DFT results

With VASP (PBEsol, Makov-Payne), we obtain for Al10Ga36In2N48:Sn a (+/−) depth of -0.812 eV and a correlation energy U of 1.69 eV.